orthorhombic Au2O(SeO3)2 in Pba2, no. 32; r2SCAN+rVV10; intralayer electron effective mass 0.85 m₀; conduction-band density-of-states effective mass 1.1 m₀; 300 K effective density of conduction-band states NC 3e+19 cm⁻³; E_CB2 − E_CB1 0.35 eV; mh 34 m₀; intralayer hole effective mass 32 m₀
monoclinic La2ScZrSb4 in P2/m, no. 10; r2SCAN+rVV10; La 5d PDOS at EF (states/eV/La atom) 0.35; La 4f PDOS at EF (states/eV/La atom) 0.077; Sc 3d PDOS at EF (states/eV/Sc atom) 0.31; Zr 4d PDOS at EF (states/eV/Zr atom) 0.82; Sb 5s PDOS at EF (states/eV/Sb atom) 0.003; Sb 5p PDOS at EF (states/eV/Sb atom) 0.091
triclinic CaMnP2O7 (calcium manganese diphosphate) in P-1, no. 2; r2SCAN+U and HSE06; highest polar LO phonon frequency 1234 1/cm
Magnéli phase V6O11, (001)-oriented surface, terminated by O over O and 2 V; r2SCAN; shift of the outer O atoms toward the vacuum, relative to the slab midplane 0.14 Å
HfZrO4 (hafnium zirconate) in Pc, no. 7, complex of a missing Zr atom and a substitutional Si impurity at the Hf site, an ordered alloy; PBE0 (remark: the host may rearrange around Si_Hf–v_Zr(-1); Si_Hf–v_Zr can rearrange into a lower defect; the host may rearrange around v_Zr(-1); v_Zr can rearrange into a lower defect); complex binding energy for Si_Hf⁰ + v_Zr⁻ → (Si_Hf-v_Zr)⁻ (energy released on pairing) 0.95 eV
monoclinic SnNb2O6 (tin niobate) in C2/c, no. 15, substitutional F impurity at the O site, site 8f at 0.14 0.46 0.93; r2SCAN with HSE06 band edges (remark: further charges may be stable); zero-phonon line for hole capture in charge state 0 2.03 eV; lattice relaxation energy for hole capture by the 0 charge state 0.57 eV; average phonon energy ⟨ħω⟩ for hole trapping at a defect of charge 0 76 meV; lower-bound Huang-Rhys factor for capture of a hole by the defect with charge 0 7.6; classical hole capture barrier from the configuration coordinate diagram (initial charge 0) 0.93 eV; Eem (radiative h⁺ capture, initial charge 0) 1.46 eV
Y2RuNiZn in Imm2, +2% biaxial strain in the (001) plane; r2SCAN; electronic DOS in a window of about ±0.2 eV centered on the Fermi energy 0.671 states/eV per atom; elastic strain energy 6.989 meV atom⁻¹; mean in-plane normal stress in the tension-positive convention 2.757 GPa
non-crystalline Al42.86N14.29O42.86; r2SCAN+rVV10 (remark: a learned potential made the glass); electronic dielectric constant 3.20; static dielectric constant 9.18
monoclinic HfZr2Ni4As4 in Pm, no. 6; PBEsol; ΔEf -0.8 eV per atom
monoclinic Sc6Sb3AsSe2 in C2/m, no. 12, (010)-oriented surface, 5.9 Å film; vdW-DF-cx; electronic DOS in a window of about ±0.2 eV centered on the Fermi energy 0.605 states/eV per atom
Sr7Sn(BO3)6 in R-3, electrons; HSE06 + spin-orbit coupling; absolute Seebeck coefficient S(T = 900 K) at doping level N = 1e+18 cm⁻³ -574 μV K⁻¹; absolute Seebeck coefficient S(T = 900 K) at doping level N = 1e+19 cm⁻³ -376 μV K⁻¹; absolute Seebeck coefficient S(T = 900 K) at doping level N = 1e+20 cm⁻³ -188 μV K⁻¹; absolute Seebeck coefficient S(T = 900 K) at doping level N = 1e+21 cm⁻³ -39 μV K⁻¹
Co3AgAl4 in P3m1, on the lattice of Co3CuAl4; PBEsol+SOC; total magnetic moment per atom 0.4 μB per atom